Computed values

CaSc3O3N (Pm-3m) by DFT-r2SCAN => unit cell volume 92.88 Å³, number of atoms in the cell 8
TiPt4Al3 (P4/mmm) by DFT-PBEsol => volume of the conventional unit cell (8 atoms) 116.7 Å³
β-germanium(II) telluride by DFT-PBEsol => unit-cell volume (8 atoms) 206.3 Å³
cubic Mn4TiZr (F-43m, No. 216) by DFT-PBEsol => conventional cell volume 313.4 Å³, number of atoms in the cell 24, volume per atom 13.06 Å³
monoclinic N3Si2Y (C2/m, No. 12) by DFT-r2SCAN => volume of the unit cell 623.5 Å³, number of formula units Z 8, volume per atom 12.99 Å³
rhombohedral CdLi4Pb2Pd (R3m, No. 160) by PET-OMAD-S (machine-learned potential) => unit cell volume (hexagonal axes, Z = 3) 437.6 Å³
hexagonal GeYbZn (P6_3mc, No. 186) by DFT-r2SCAN => unit cell volume (Z = 2) 119.3 Å³
tetragonal Mo2NaNdO8 (I-4, No. 82) by DFT-r2SCAN => unit-cell volume 320.9 Å³, number of atoms in the cell 24